Computed values

| Formula | Space group | Method | Remark | Result |
|---|---|---|---|---|
| MoPt | Pmma, No. 51 | PBEsol | doubtful: the average over energy may be far from the value at the Fermi level itself, and can even change the other way | density of states within about 0.2 eV of the Fermi level 0.711 states/eV per atom |
| LaRu2 | P6/mmm, No. 191 | PBEsol | - | density of states within about 0.2 eV of the Fermi level 1.132 states/eV per atom; mean Fermi velocity 3.306 10⁵ m/s; Drude plasma energy (mean over directions) 4.404 eV; Drude plasma energy (in the basal plane) 4.946 eV; Drude plasma energy (along c) 3.043 eV; resistivity times mean free path, ρλ (mean over directions) 10.85 10⁻¹⁶ Ω m² |
| LaAl4 | I4/mmm, No. 139 | PBEsol | - | density of states within about 0.2 eV of the Fermi level 0.500 states/eV per atom; Drude plasma energy (mean over directions) 5.135 eV; Drude plasma energy (in the basal plane) 4.922 eV; Drude plasma energy (along c) 5.537 eV; resistivity times mean free path, ρλ (mean over directions) 12.67 10⁻¹⁶ Ω m²; resistivity times mean free path, ρλ (in the basal plane) 14.30 10⁻¹⁶ Ω m² |
| CaCu2Sb2 | P-3m1, No. 164 | PBEsol | - | density of states within about 0.2 eV of the Fermi level 0.357 states/eV per atom; Drude plasma energy (mean over directions) 4.243 eV; Drude plasma energy (in the basal plane) 4.205 eV; Drude plasma energy (along c) 4.318 eV; resistivity times mean free path, ρλ (mean over directions) 18.54 10⁻¹⁶ Ω m²; resistivity times mean free path, ρλ (in the basal plane) 18.18 10⁻¹⁶ Ω m² |